## Co12Ge4C [P4/mmm]
r²SCAN results
distance between the nearest cobalt and carbon atoms: 1.83 Å
distance between nearest cobalt atoms: 2.44 Å
distance between the nearest cobalt and germanium atoms: 2.44 Å